First-principles data

a vertical W<sub>0.5</sub>Mo<sub>0.5</sub>Se<sub>2</sub>/antimonene heterostructure of monolayers was studied in r2SCAN+rVV10 with HSE06 band edges (remark: this method failed a lab check: barrier for holes), where its valence-band edge of antimonene above that of W0.5Mo0.5Se2 equals 0.533 eV. Within r2SCAN+rVV10 with HSE06 band edges, a vertical GeI<sub>2</sub>/SnS heterostructure of monolayers (remark: this method failed a lab check: barrier for holes) is found to have a valence-band edge of SnS above that of GeI<sub>2</sub> of 1.190 eV. a vertical MoSi<sub>2</sub>N<sub>4</sub>/MoSSe heterostructure of monolayers was studied in r2SCAN+rVV10 with HSE06 band edges (remark: this method failed a lab check: barrier for holes), where its valence-band edge of MoSSe above that of MoSi<sub>2</sub>N<sub>4</sub> equals 0.439 eV. MoSTe on BiITe was studied in r2SCAN+rVV10 with HSE06 band edges (remark: this method failed a lab check: barrier for holes), where its valence-band edge of BiITe above that of MoSTe equals -0.975 eV.